We ran r2SCAN+rVV10 on tetragonal MnInAlTe₄ (I4̄, No. 82) and found that its In NQCC (absolute value) is 14.0 MHz, its highest pure quadrupole resonance frequency of indium is 2.33 MHz, its electric field gradient (EFG) V_zz at aluminum nuclei is 0.46 ×10²¹ V/m², its asymmetry parameter of the electric field gradient at Al is 0.00, its Al NQCC (absolute value) is 1.62 MHz and its highest pure quadrupole resonance frequency of aluminum is 0.486 MHz.

When tetragonal KMoO(PO₄)Cl (P4/nmm, No. 129) is calculated with r2SCAN+U, the Cl NQCC (absolute value) is 6.87 MHz and the highest pure quadrupole resonance frequency of chlorine is 3.44 MHz.

We ran r2SCAN+rVV10 on hexagonal LaPdSb (P6₃/mmc, No. 194) and found that its Sb NQCC (absolute value) is 128 MHz and its highest pure quadrupole resonance frequency of antimony is 38.3 MHz.

When trigonal SrYPd₂Ga₂ (P3̄m1, No. 164) is calculated with DFT (r2SCAN), the Ga NQCC (absolute value) is 54.3 MHz and the highest pure quadrupole resonance frequency of gallium is 27.2 MHz.

We ran DFT (r2SCAN) on Pt3In2As (Cmcm) and found that its As NQCC (absolute value) is 38.9 MHz and its highest pure quadrupole resonance frequency of arsenic is 20.8 MHz.

When rhombohedral MgZr₂ (R3̄m, No. 166) is calculated with DFT (r2SCAN), the Zr NQCC (absolute value) is 27.1 MHz and the highest pure quadrupole resonance frequency of zirconium is 8.12 MHz.

When EuMgNi2Ge2 (P-3m1) is calculated with DFT (r2SCAN), the Mg NQCC (absolute value) is 7.46 MHz, the highest pure quadrupole resonance frequency of magnesium is 2.24 MHz, the electric field gradient (EFG) V_zz at nickel nuclei is 1.74 ×10²¹ V/m², the asymmetry parameter of the electric field gradient at Ni is 0.05, the Ni NQCC (absolute value) is 6.83 MHz and the highest pure quadrupole resonance frequency of nickel is 3.42 MHz.

When Ti6As2O (C2/m) is calculated with DFT (r2SCAN), the O NQCC (absolute value) is 1.49 MHz and the highest pure quadrupole resonance frequency of oxygen is 0.430 MHz.